DFT results

Ir-Al compound IrAl₂ [Cmcm, #63]; r²SCAN; energy above the hull (EAH) 0.0 meV per atom; cohesive energy (E_coh) 5.65 eV per atom; density of states at the Fermi energy 0.17 per eV per atom; bare linear specific-heat coefficient γ_b 1.20 mJ/(mol K²); ρ 9.03 g cm⁻³; heat of formation with spin-orbit effects included -0.869 eV per atom
Sr2Zn3GaSn4 [P-4m2]; r²SCAN; energy above the hull (EAH) 22 meV per atom; cohesive energy (E_coh) 2.77 eV per atom; density of states at the Fermi energy 0.23 per eV per atom; bare linear specific-heat coefficient γ_b 5.4 mJ/(mol K²); ρ 6.13 g cm⁻³; heat of formation with spin-orbit effects included -0.384 eV per atom